* VCO3 (R-3c): r2SCAN conventional cell volume (hexagonal axes) 290.7 Å³, number of atoms in the cell 30, volume per atom 9.690 Å³
* In3(PO4)2 (I-43d): r2SCAN cell volume 1392 Å³, number of formula units Z 8
* Ba4Cu3O6(O2) (Cmcm): r2SCAN cell volume V (Z = 4) 992.4 Å³
* Sc2PO (R-3m): SCAN unit cell volume (hexagonal axes) 175.7 Å³, number of formula units Z 3